Q: What does r2SCAN give for CsK2NpO5 in Immm?
A: The cell volume is 346.1 Å³ and the number of atoms in the cell is 18.

Q: What does r2SCAN give for RbBrO3 in R3m?
A: The cell volume (hexagonal axes) is 269.7 Å³, the number of atoms in the cell is 15 and the volume per atom is 17.98 Å³.

Task: estimate the r2SCAN result for ordered KGe0.5Si0.5 in C2/c.
Answer: cell volume (32 atoms) 1021 Å³ and volume per atom 31.90 Å³

Task: estimate the Stillinger-Weber (force field) result for ordered Cd0.75Hg0.25Se in Pmn21.
Answer: cell volume 444.8 Å³, number of atoms in the cell 16 and volume per atom 27.80 Å³

Q: What does r2SCAN give for Na2Mo3Te3O16 in C2?
A: The cell volume is 675.4 Å³, the number of atoms in the cell is 48 and the volume per atom is 14.07 Å³.

Task: estimate the PBEsol result for ZnIn4P4Se in R3m.
Answer: cell volume (hexagonal axes) 746.9 Å³, number of atoms in the cell 30 and volume per atom 24.90 Å³

Q: What does PET-OMAD-S+D3(BJ) (machine-learned potential) give for Sr3BAsO3 in P63/mmc?
A: The cell volume (16 atoms) is 295.6 Å³.

Task: estimate the BEEF-vdW result for Y5Si2O12 in C2/m.
Answer: cell volume (Z = 2) 474.2 Å³ and volume per atom 12.48 Å³

Task: estimate the HSE06 result for Ni2PtMn in P4/mmm.
Answer: cell volume 53.33 Å³, number of atoms in the cell 4 and volume per atom 13.33 Å³

Q: What does PBEsol give for Mg3Pt2Ga4 in C2/m?
A: The cell volume is 301.4 Å³ and the number of atoms in the cell is 18.

Q: What does r2SCAN give for Tl2Te in P63/mmc?
A: The cell volume is 223.1 Å³ and the number of formula units Z is 2.

Task: estimate the r²SCAN+U result for K22CaCu8O16 in C2.
Answer: cell volume 1902 Å³, number of formula units Z 2 and volume per atom 20.23 Å³

Task: estimate the r²SCAN+rVV10 result for BiTl2FeO6 in R3 (remark: not the ground state).
Answer: cell volume (hexagonal axes, Z = 3) 406.6 Å³ and volume per atom 13.55 Å³

Q: What does PBEsol give for ScInO3 in P63/mmc?
A: The cell volume is 127.1 Å³ and the number of formula units Z is 2.

Task: estimate the PET-OMat-S (machine-learned potential) result for LiBeP in P4/nmm.
Answer: cell volume (6 atoms) 77.99 Å³ and volume per atom 13.00 Å³

Q: What does PET-OMat-S (machine-learned potential) give for NaCl-type ScSb?
A: The cell volume is 204.7 Å³ and the number of formula units Z is 4.

Task: estimate the r2SCAN result for Hf3Ta2N3 in I4/mmm.
Answer: cell volume 214.7 Å³ and number of atoms in the cell 16

Q: What does rVV10 give for YZnPS in R-3m?
A: The cell volume (hexagonal axes, 24 atoms) is 534.5 Å³.

Q: What does HISS give for Pb4MgS5 in R-3m?
A: The cell volume (hexagonal axes) is 736.0 Å³ and the number of atoms in the cell is 30.

Task: estimate the r2SCAN result for Sc6SbTe2 in Pnma.
Answer: cell volume (36 atoms) 859.0 Å³

Q: What does r²SCAN+U give for ZnMnTi(PO4)3 in Cc?
A: The cell volume is 866.9 Å³ and the number of formula units Z is 4.

Q: What does r²SCAN+rVV10 give for Pb2BiTe4 in C2/m?
A: The cell volume is 1461 Å³, the number of formula units Z is 6 and the volume per atom is 34.78 Å³.

Q: What does SevenNet-0 (machine-learned potential) give for Pt4SeS3O16 in Imm2 (remark: doubtful: it relaxed to a cell whose proportions differ from the given one's by over 8%)?
A: The cell volume (Z = 2) is 637.3 Å³.

Q: What does PBEsol give for YAl4N5 in R-3m?
A: The cell volume (hexagonal axes) is 283.7 Å³ and the number of formula units Z is 3.

Q: What does PET-OMat-S+D3(BJ) (machine-learned potential) give for CuZn2ScS4 in I-42m?
A: The cell volume (Z = 2) is 319.2 Å³ and the volume per atom is 19.95 Å³.

Q: What does r2SCAN give for MgInI3 in Pnma?
A: The cell volume is 741.6 Å³, the number of atoms in the cell is 20 and the volume per atom is 37.08 Å³.

Q: What does PBEsol give for YScGaN3 in Imm2?
A: The cell volume (12 atoms) is 141.2 Å³.

Q: What does r2SCAN give for Y2Pt2Sn in P4/mbm?
A: The cell volume is 219.3 Å³, the number of formula units Z is 2 and the volume per atom is 21.93 Å³.

Q: What does r²SCAN+rVV10 give for Al2B2N3As in Imm2?
A: The cell volume (16 atoms) is 199.2 Å³.

Q: What does PBE give for MoRu in P-6m2?
A: The cell volume is 29.54 Å³ and the number of atoms in the cell is 2.

Task: estimate the TM result for ordered PbS0.25Se0.75 in Cmmm.
Answer: cell volume (16 atoms) 450.8 Å³

Q: What does PBE give for Cs4GeS4 in P42/nmc?
A: The cell volume (Z = 2) is 686.9 Å³ and the volume per atom is 38.16 Å³.